DFT results

r2SCAN+rVV10 predicts that La4SbS3 in Pmmm has a wavelength (dip in reflectance) of 620 nm and a reflectance (dip in reflectance) of 17 %.
r²SCAN predicts that Ru4Ta3Ti in Pmmm has a wavelength (dip in reflectance) of 700 nm and a reflectance (dip in reflectance) of 46 %.